PuSc$_{2}$Na$_{3}$Se$_{6}$ (C2/m) by r2SCAN → cell volume V 583.7 Å³, number of atoms in the cell 24
NbLiS$_{3}$ (R3c) by SevenNet-l3i5 (machine-learned potential) → unit cell volume (hexagonal axes, Z = 6) 589.4 Å³
2H-BaNiO3 (P63/mmc) by r2SCAN → unit cell volume 132.1 Å³, number of atoms in the cell 10
Ba$_{3}$BO$_{7}$P (P6$_{3}$mc) by r2SCAN → conventional cell volume 388.6 Å³, number of atoms in the cell 24
Os$_{7}$MnNd$_{22}$ (Fm$\bar{3}$m) by PBE → unit cell volume (120 atoms) 3246 Å³
Ca2Hg (Pnma) by r2SCAN → unit cell volume (Z = 4) 374.4 Å³, volume per atom 31.20 Å³
CaCr$_{2}$O$_{10}$P$_{2}$ (Fddd) by r2SCAN+U → unit cell volume (Z = 8) 1286 Å³
scheelite-type barium molybdate (I4$_{1}$/a) by revPBE+D3 → conventional cell volume 407.5 Å³, number of atoms in the cell 24